LiBiTe2 (R-3m) / r²SCAN+rVV10 / magnetization M 0.00 μ_B/atom
BaTiO3 (P41) / DFT-r2SCAN / crystallographic density D_x 5.95 g/cm³ / energy above the lowest-energy combination of other phases -40 meV atom⁻¹ / cohesive energy (E_coh) 6.46 eV per atom [measured: BaTiO3 (perovskite, P4mm): density 6.02 g/cm³]
YSbTe (P4/nmm) / DFT-PBEsol / ρ(300 K) for 8 nm × 8 nm wire 53.1 μΩ·cm
LiZnP (lithium zinc phosphide) (F-43m) / DFT-PBEsol / frequency of the lowest Γ-point optical mode (negative values denote imaginary frequencies) 238.7 cm⁻¹ / relative permittivity ε_r (electronic contribution, averaged over directions) 9.997 / n_∞ (orientational average) 3.162 / signed birefringence (n_ε − n_ω) 0.000
Lu-Rh-Tl compound LuRh3Tl2 (P-3m1) / DFT-r2SCAN / magnetization M 0.00 μ_B/atom
lanthanum manganese tin hydride (LaMnSnH) (P4/nmm) / r²SCAN+rVV10 / largest atomic magnetic moment 4.06 Bohr magnetons / magnetization 0.00 T / absolute DOS spin polarization at E_F 0.0 % / energy gain of the FM state over the most stable alternative spin configuration -186 meV per magnetic atom
Tm-Ta-Ru-Ga compound TmTa2Ru4Ga (P4/mmm) / DFT-r2SCAN / crystallographic density D_x 13.29 g/cm³ / energy above the lowest-energy combination of other phases 82 meV atom⁻¹ / D(E_F) 0.103 per eV per atom
strontium zinc silicide (Sr2ZnSi3) (Imm2) / DFT-r2SCAN / V/N 23.2 Å3/atom
Na2HfF6 (sodium hexafluorohafnate) (P-31m) / DFT-HSE06 / calculated smallest direct gap 9.74 eV
GeSc4Te7 (P-3m1) / DFT (LDA) / reciprocal of the direction-averaged inverse hole effective mass 0.438 m_0 / modulus of rigidity (Hill average) 22.55 GPa / E_Hill 56.04 GPa / single-crystal elastic constant C11 83.43 GPa / single-crystal elastic constant C12 21.10 GPa / single-crystal elastic constant C13 17.65 GPa
BaMnCuAs2 (Cccm) / DFT-r2SCAN (remark: the magnetic order is undecided) / magnetization M 0.00 μ_B/atom
Yb-Ag compound YbAg4 (Pnma) / DFT-PBE / crystallographic density D_x 9.60 g/cm³ / energy above the lowest-energy combination of other phases 37 meV atom⁻¹ / cohesive energy (E_coh) 2.54 eV per atom / D(E_F) 0.61 per eV per atom
Li2SnGeF6 (R3m) / DFT-r2SCAN / magnetization M 0.00 μ_B/atom
K-Au-Bi compound K3Au3Bi2 (P63mc) / r²SCAN+rVV10 / crystallographic density D_x 6.71 g/cm³ / energy above the lowest-energy combination of other phases 60 meV atom⁻¹ / cohesive energy (E_coh) 2.76 eV per atom
hafnium vanadium germanide (HfVGe) (P4/nmm) / DFT-r2SCAN / crystallographic density D_x 10.20 g/cm³ / cohesive energy (E_coh) 5.66 eV per atom / D(E_F) 0.359 per eV per atom
hafnium germanide (Hf2Ge) (I4/mcm), at 9 GPa / DFT-PBE / average DOS within approximately ±0.2 eV of the Fermi level 0.374 states/eV per atom